formula; symmetry; functional; result
Mg6Ti2O9; C2/m; r2SCAN+U; unit cell volume (Z = 2) 334.6 Å³
Cl9Cs3Lu2; No. 167; r²SCAN; unit cell volume (hexagonal axes, 84 atoms) 2685 Å³
MnTa; No. 129; r²SCAN; "unit cell volume 63.36 Å³; number of formula units Z 2; volume per atom 15.84 Å³"
SrAgSeF; P4/nmm; PET-MAD-S 1.6 (machine-learned potential); "unit cell volume 162.6 Å³; number of formula units Z 2; volume per atom 20.32 Å³"
CoNiPt2; No. 12; r²SCAN; unit cell volume (8 atoms) 107.2 Å³
mercury(II) sulfide; No. 160; Stillinger-Weber (force field); "unit cell volume (hexagonal axes) 753.8 Å³; number of formula units Z 15"
GeHgSe; No. 156; GGA-PBEsol; "unit cell volume 70.65 Å³; number of formula units Z 1; volume per atom 23.55 Å³"
Li6BiAsO8; P2; GGA-PBEsol; unit cell volume (Z = 1) 149.4 Å³
Mg6O32Ti9Zn8; No. 166; r2SCANh; "unit cell volume (hexagonal axes) 1769 Å³; number of atoms in the cell 165"
trimagnesium diborate; No. 58; PBE+D3; unit cell volume (Z = 2) 205.5 Å³
Hg3S2; No. 43; r2SCAN+rVV10; "unit cell volume 1064 Å³; number of atoms in the cell 40; volume per atom 26.59 Å³"
half-Heusler zirconium nickel stannide; No. 216; MS2; "unit cell volume (12 atoms) 225.7 Å³; volume per atom 18.81 Å³"
zircon terbium orthovanadate; -; AM05; unit cell volume (Z = 4) 320.2 Å³
GaIn3N5Sc; No. 160; GGA-PBEsol; "unit cell volume (hexagonal axes) 432.4 Å³; number of formula units Z 3"
Ba6Co11Ga2O26; No. 164; r2SCAN+U; unit cell volume (Z = 1) 527.9 Å³
BeHgS2; R3m; MACE-MPA-0 (machine-learned potential); unit cell volume (hexagonal axes, 12 atoms) 242.3 Å³
F7GeLu; No. 14; PBE0; "unit cell volume (36 atoms) 464.4 Å³; volume per atom 12.90 Å³"
GaSCl; Pca21; r2SCAN+rVV10; "unit cell volume (Z = 4) 283.0 Å³; volume per atom 23.58 Å³"
LaLu2O6Y; No. 6; GGA-PBE; unit cell volume (Z = 1) 142.0 Å³
MgPb3S5Sn; No. 160; mBEEF; "unit cell volume (hexagonal axes) 733.1 Å³; number of formula units Z 3"
MgO2Zn; No. 33; MACE-MPA-0 (machine-learned potential); "unit cell volume 195.7 Å³; number of formula units Z 4; volume per atom 12.23 Å³"
GeSi2; C2/m; Tersoff (force field); unit cell volume (Z = 8) 500.4 Å³
stannic sulfide; No. 43; r²SCAN; unit cell volume (72 atoms) 2310 Å³
CGeTi2; No. 160; GGA-PBEsol; unit cell volume (hexagonal axes, 12 atoms) 156.5 Å³